| crystal | symmetry | system | method | frequency below which heat is carried in 100 nm grains (50%) [cm-1] | frequency below which heat is carried in 100 nm grains (90%) [cm-1] |
|---|---|---|---|---|---|
| V3Ca2O8 | C2/m, no. 12 | evaluated at temperature T = 300 K | r2SCAN+U | 89 | 243 |